DFT results

At the PET-OMat-S (machine-learned potential) level, CoAg2Cu (space group Pmm2) shows a volume of the conventional unit cell of 59.07 Å³, a number of formula units Z of 1 and a volume per atom of 14.77 Å³.
According to DFT-r2SCAN, NiAuAl3 (space group P3m1) has a volume of the conventional unit cell (5 atoms) of 76.60 Å³.
At the DFT-PBE level, Lu2InGaSe6 (space group P-3m1) shows a volume of the conventional unit cell of 287.9 Å³, a number of formula units Z of 1 and a volume per atom of 28.79 Å³.
At the DFT-PBEsol level, Li2AlBZrO6 (space group R3m) shows a volume of the conventional unit cell (hexagonal axes, Z = 3) of 410.5 Å³.
According to r²SCAN+rVV10, ScO(OH) (space group Pmn21) has a volume of the conventional unit cell (8 atoms) of 75.12 Å³.
At the MACE-MPA-0 (machine-learned potential) level, Sr2MnZnO2SeS (space group P3m1) shows a volume of the conventional unit cell (Z = 2) of 336.1 Å³.
At the DFT-PBEsol level, Li2SrSnTe2Se2 (space group Fmm2) shows a volume of the conventional unit cell of 871.6 Å³ and a number of atoms in the cell of 32.
According to DFT-r2SCAN, Ni5Au (space group P4/mmm) has a volume of the conventional unit cell (Z = 1) of 70.74 Å³ and a volume per atom of 11.79 Å³.
According to DFT-r2SCAN, Al5P3As2 (space group C2) has a volume of the conventional unit cell of 428.9 Å³ and a number of formula units Z of 2.
At the DFT-PBEsol level, Cd5S2SeTe2 (space group C2/m) shows a volume of the conventional unit cell of 463.7 Å³ and a number of formula units Z of 2.
At the r²SCAN+rVV10 level, Pb8O7S (space group Pm) shows a volume of the conventional unit cell (16 atoms) of 326.9 Å³ and a volume per atom of 20.43 Å³.
At the r²SCAN+rVV10 level, HgF2 (space group Fm-3m) shows a volume of the conventional unit cell of 168.6 Å³ and a number of formula units Z of 4.
At the PBEsol+U level, WTiO4 (space group I-4m2) shows a volume of the conventional unit cell of 132.6 Å³, a number of formula units Z of 2 and a volume per atom of 11.05 Å³.
According to MACE-MPA-0 (machine-learned potential), HfSnS4 (space group Imma) has a volume of the conventional unit cell of 574.5 Å³ and a number of formula units Z of 4.
According to DFT-r2SCAN, TiMo (space group Amm2) has a volume of the conventional unit cell (16 atoms) of 254.8 Å³.
According to DFT-r2SCAN, Pd13Tl2 (space group Fmmm) has a volume of the conventional unit cell of 952.8 Å³ and a number of formula units Z of 4.